According to BLYP, trigonal Si₄Ge₃Sn (space group P3m1) has a volume of the conventional unit cell of 197.7 Å³, a number of formula units Z of 1 and a volume per atom of 24.71 Å³.
According to PET-MAD-S 1.6 (machine-learned potential), tetragonal La₂AsP (space group P4/mmm) has a unit cell volume of 112.7 Å³ and a number of formula units Z of 1.
At the SevenNet-0 (machine-learned potential) level, orthorhombic CdZnSeTe (space group Pmm2) shows a unit cell volume of 118.5 Å³ and a number of formula units Z of 1.
At the GFN1-xTB (tight binding) level, monoclinic Pb₃CdTe₄ (space group C2/m) shows a volume of the unit cell (Z = 2) of 477.6 Å³ and a volume per atom of 29.85 Å³.
According to SCAN+rVV10, beta-MoNi₄ has a unit-cell volume (10 atoms) of 111.4 Å³.
At the r2SCAN level, bcc Cr shows a volume of the conventional unit cell of 22.42 Å³ and a number of atoms in the cell of 2.
At the Stillinger-Weber (force field) level, rhombohedral Cd₇S₂Te₅ (space group R3m) shows a volume of the unit cell (hexagonal axes, 42 atoms) of 1309 Å³.
According to r2SCAN, MgB2C2 (space group Cmce) has a unit cell volume of 760.8 Å³ and a number of formula units Z of 16.
According to r2SCAN+D3(BJ), orthorhombic TiRuIr₂O₈ (space group Imm2) has a volume of the unit cell of 251.9 Å³, a number of atoms in the cell of 24 and a volume per atom of 10.50 Å³.
According to r2SCAN, tetragonal TiV₄W₃ (space group P-4m2) has a conventional cell volume (Z = 1) of 117.9 Å³ and a volume per atom of 14.74 Å³.
At the PBEsol level, smithsonite (ZnCO3) (space group R-3c) shows a conventional cell volume (hexagonal axes, 30 atoms) of 280.5 Å³.
At the r2SCAN+U level, RbVF4 (space group P4/mmm) shows a conventional cell volume of 97.68 Å³ and a number of atoms in the cell of 6.
At the HSEsol level, hcp Hf (space group P6₃/mmc) shows a volume of the unit cell of 44.21 Å³ and a number of atoms in the cell of 2.
At the r2SCAN+rVV10 level, triclinic C₁₆H₁₆CdN₆O₈ (space group P-1) shows a cell volume of 428.2 Å³ and a number of atoms in the cell of 47.
According to PBEsol, orthorhombic ordered Rb₀.₇₅K₀.₂₅CuO (space group Imm2) has a unit-cell volume (24 atoms) of 543.4 Å³.
According to MACE-MPA-0 (machine-learned potential), trigonal TaSiCSn (space group P3m1) has a unit-cell volume of 201.7 Å³, a number of formula units Z of 3 and a volume per atom of 16.81 Å³.
According to rev-vdW-DF2, trigonal Ru₂Ir (space group P-3m1) has a conventional cell volume of 41.48 Å³ and a number of formula units Z of 1.
According to LDA, rhombohedral CsNaLiAs (space group R3m) has a unit cell volume (hexagonal axes, 12 atoms) of 360.8 Å³.
At the HSE06 level, tetragonal Ti₃Pt₂Al (space group P4/mmm) shows a volume of the conventional unit cell (6 atoms) of 92.51 Å³.
At the r2SCAN level, orthorhombic LaY₂Pd (space group Cmcm) shows a cell volume (Z = 4) of 476.8 Å³ and a volume per atom of 29.80 Å³.
At the r2SCAN level, tetragonal Ga₂MoO₆ (space group P4₂/mnm) shows a unit cell volume (18 atoms) of 185.8 Å³ and a volume per atom of 10.32 Å³.
At the PBE level, rhombohedral CuInSSe (space group R3m) shows a unit-cell volume (hexagonal axes) of 282.0 Å³ and a number of formula units Z of 3.
At the r2SCAN level, GaIn3Sb4 (space group Amm2) shows a unit cell volume (16 atoms) of 538.3 Å³.
At the r2SCAN level, Ta3Nb3In2 (space group I4mm) shows a cell volume of 300.5 Å³ and a number of formula units Z of 2.
According to AM05, tetragonal YInN₂ (space group P4/mmm) has a volume of the unit cell (4 atoms) of 54.31 Å³.
At the optB88-vdW level, monoclinic Sn₇S₂Se₂Te₃ (space group C2/m) shows a conventional cell volume (Z = 2) of 850.6 Å³ and a volume per atom of 30.38 Å³.
According to PET-OMat-S (machine-learned potential), CrMnIrNi (space group Pmmm) (remark: not the ground state) has a unit cell volume of 49.43 Å³, a number of atoms in the cell of 4 and a volume per atom of 12.36 Å³.
According to AM05, rhombohedral CaLaAsS (space group R3m) has a unit cell volume (hexagonal axes) of 315.1 Å³ and a number of atoms in the cell of 12.
According to r2SCAN, tetragonal Tl₂MoSe₄ (space group I-42m) has a conventional cell volume (14 atoms) of 475.7 Å³.
At the r2SCAN+D3(BJ)-ATM level, tetragonal Ca₂LaNbO₆ (space group I4/m) shows a unit cell volume (Z = 2) of 287.6 Å³ and a volume per atom of 14.38 Å³.
At the r2SCAN level, tetragonal Hf₃Co₂Au₃ (space group P4/mmm) shows a cell volume V of 138.2 Å³ and a number of formula units Z of 1.
According to r2SCAN, cubic TiV₄O₁₂ (space group P2₁3) has a conventional cell volume (68 atoms) of 1066 Å³.